DFT results

compound, symmetry, system, method, remark, result
hexagonal Ti6PdGe2, P-62m, -, r2SCAN meta-GGA, -, field gradient Vzz (Pd) 18.2 ×10²¹ V/m²; field gradient's asymmetry (Pd) 0.06; quadrupole coupling size (Pd) 291 MHz; highest NQR line (Pd) 87.3 MHz; field gradient Vzz (Ge) 8.72 ×10²¹ V/m²; field gradient's asymmetry (Ge) 0.03
SrMnF6, P-31c, -, r2SCAN+U, -, electron mass (in the ab plane) 26 m_e
C8H2Ag5N5O9, P-1, -, r2SCAN+rVV10, -, nearest neighbours (C–H) 1.08 Å; nearest neighbours (O–N) 1.24 Å; nearest neighbours (C–C) 1.25 Å; nearest neighbours (N–N) 1.32 Å; nearest neighbours (C–N) 1.35 Å; nearest neighbours (Ag–C) 2.11 Å
monoclinic Ag2CrV2S6, C2/m, -, HSE06 hybrid DFT, -, calculated band gap 0.8 eV
RbNaInBr3, P21/m, -, r2SCAN+rVV10, -, calculated least direct gap 3.28 eV
Mo3B2(100) deposited on CaSnF6(01-12), -, -, r2SCAN+rVV10, -, shortest distance across 1.99 Å; interface dipole 0.53 eV
tetragonal Mg4InGa15, P4/mmm, -, r2SCAN meta-GGA, -, colour CIELAB (L*) 96; colour CIELAB (a*) 0.00; colour CIELAB (b*) 1; colour CIELAB (C*) 1
orthorhombic V3GaN, Cmcm, -, r2SCAN meta-GGA, -, bulk modulus 155 GPa
MnGeO4, Cmmm, "(110) surface, ending in O over Ge, from the bulk band edges", HSE06 hybrid DFT, -, surface ionization energy 9.3 eV
orthorhombic Hf3SiN, Cmcm, -, r2SCAN meta-GGA, -, permittivity at 633 nm (ε1) 1.7; permittivity at 633 nm (ε2) 17
MgIn2Te2Se2, C2, -, r2SCAN+rVV10 and r2SCAN, -, elastic constant (C46) -0.3 GPa
ScNb3Fe8, R3m, -, PBEsol+DMFT at 600 K with a fixed double counting, -, "magnetic ions' share of the states at the poorer edge of the gap by DMFT, taken as 0 if there is no gap or a wide band sets it 0.00 %"
tetragonal Al4Ni3Ag, P-4m2, -, EAM (force field), -, elastic constant C44 51.92 GPa; Poisson's ratio (Hill average) 0.345
triclinic C10H15AuClOP, P-1, -, r2SCAN+rVV10, -, energy above hull 91 meV/atom; cohesive energy 4.50 eV/atom; density 2.41 g/cm³; formation energy with spin-orbit coupling -0.235 eV/atom
Nb(110)/FeAs2(101) interface, -, -, r2SCAN+rVV10 with HSE06 band edges, this method failed a lab check: a barrier's change between two metals on one substrate, electron barrier 0.65 eV; hole barrier 0.67 eV
PtSnSi, R-3m, -, r2SCAN meta-GGA, -, resistivity times mean free path along worst axis 17.9 ×10⁻¹⁶ Ω m²
tetragonal MgZn3S4, P-4m2, -, r2SCAN meta-GGA, -, lattice constant a 3.853 Å; lattice constant c 10.94 Å; density 3.563 g/cm³; mean distance to the nearest neighbour 2.353 Å
tetragonal CdZnIn4Sn2As8, P-42m, -, HSE06 with spin-orbit coupling, -, band gap by HSE06 with spin-orbit coupling 0.17 eV; inversion energy by HSE06 (negative if inverted) 0.17 eV
BaTiF5, C2/c, -, r2SCAN+U, -, electron density of states mass 24 m_e; effective density of conduction states at 300 K 3e+21 per cm³; distance to the next conduction band of its spin 0.06 eV; hole density of states mass 32 m_e; effective density of valence states at 300 K 4.5e+21 per cm³
orthorhombic NaAgZnF4, Imma, "fluorine vacancy defect (Vac_{F}), Wyckoff 8i, x = 0.23, y = 0.25, z = 0.04, growth conditions giving the defect its lowest formation energy", r2SCAN with HSE06 band edges, -, formation energy with Fermi level in mid gap 1.63 eV
rhombohedral Bi3As, R3m, -, r2SCAN+rVV10, -, exfoliation energy 34.4 meV/Å²; exfoliation energy 140 meV/atom; layer step in vacuum level 0.34 eV
PtSi(011) deposited on SnO2(101), -, -, r2SCAN+rVV10, this method failed a lab check: work of separation, work of separation 2.09 J/m²
Tl3AsO4, P63, -, r2SCAN meta-GGA, -, electron effective mass 0.41 electron masses
h-BN, -, pair made of carbon substituting for boron and hydrogen at an interstitial site (C_{B}–H_{i}), HSE06 hybrid DFT, -, binding energy (positive if they attract) (Fermi level at the valence band's top) -0.81 eV; binding energy (positive if they attract) (Fermi level at mid-gap) 2.09 eV; binding energy (positive if they attract) (Fermi level at the conduction band's bottom) 0.54 eV; binding energy (positive if they attract) (between neutral defects) 3.78 eV
triclinic CH3N3O2Se, P-1, fixed CH3N3O2S cell, rVV10, doubtful, hole mass (harmonic mean over directions) 3.440 m_e
Hf4AlGe, P4/mcc, -, r2SCAN meta-GGA, -, interband ε2 (3 eV) 13; interband ε2 (5 eV) 8.2
ScMoRh6, P4/mmm, -, r2SCAN meta-GGA, -, interband ε2 (0.5 eV) 62; interband ε2 (0.75 eV) 57; interband ε2 (1 eV) 57; interband ε2 (1.25 eV) 59; interband ε2 (1.5 eV) 66; interband ε2 (2 eV) 41
Sr2In17, R-3m, -, r2SCAN meta-GGA, -, resistivity times mean free path along worst axis 20.4 ×10⁻¹⁶ Ω m²
cubic Sc2O3, Ia-3, N on O's site next to interstitial H, HSE06 hybrid DFT, N_O–H_i(+5) may not be converged, binding energy (positive if they attract) (N_O(+4) + H_i(+1) → N_O–H_i(+5)) -0.73 eV
trigonal Ba3Mg2Cu2As4, P-3m1, uniaxially strained by +2% along [11-20], DFT (PBEsol), -, calculated smallest direct gap 0.501 eV
Li5Fe3O2F10, P1, -, r2SCAN+U, -, formation energy -2.7 eV per atom
orthorhombic Tl3NbO4, Imm2, -, r2SCAN meta-GGA, -, longest distance from Tl to its first shell of neighbours 2.786 Å